Computed values

cubic PtSn₂(111) covered by trigonal Ti₆O(0001) / r2SCAN+rVV10 / work of separation 2.65 J m⁻² / shortest interatomic distance across the interface 2.60 Å / Φ(Ti₆O) − Φ(PtSn₂) 0.12 eV
monoclinic Pt₃Si / r²SCAN / temperature coefficient of resistance (TCR) at 300 K 0.35 % per K / ρ(77 K) 5.5 uOhm cm / ρ_wire (8 nm, 300 K, best of three axes) 68 uOhm cm / current-weighted carrier mean free path ℓ (300 K) 16 nm / Drude lifetime τ_D at T = 300 K 33 fs / carrier thermal conductivity at 300 K according to the Wiedemann–Franz law 26 W m-1 K-1
orthorhombic CaHfO3 [Pnma] / HSE06 / computed E_g (direct) 6.15 eV / computed band gap including spin-orbit coupling 6.09 eV / computed direct gap E_g,dir with spin-orbit coupling included 6.09 eV
monoclinic Pr₂BC₂ [#12], (001) facet / r²SCAN / E_vac − E_F 3.40 eV
rhombohedral CaCN₂(11-20) with a cubic LaTe(100) overlayer / r2SCAN+rVV10 with HSE06 band edges (remark: this method failed a lab check: a barrier's change between two metals on one substrate) / φ_Bn 1.42 eV / φ_Bp 3.43 eV
Ca₂Au₂Zn, slab cut parallel to the (100) plane, thickness ≈ 11 Å, indices referred to the ordered cell, Y substituted for the outermost Ca / PBEsol / mean distance to the closest neighbouring atom 2.738 Å / thickness between the outermost atoms 9.927 Å / separation between a replacement atom and the closest atom in the rest of the thin film 2.840 Å
tetragonal MgZnGeO₄ [#91] / r²SCAN / Zn 3d electron count per atom (filled states) 9.9 / mean energy of the filled zinc 3d states measured from the valence band edge -4.20 eV / Ge 4s electron count per atom (filled states) 0.5 / mean energy of the filled germanium 4s states measured from the valence band edge -7.56 eV / Ge 4p electron count per atom (filled states) 1.0 / mean energy of the filled germanium 4p states measured from the valence band edge -4.42 eV
trigonal YCuSSe [#156] / PBEsol / formation energy -1.34 eV per atom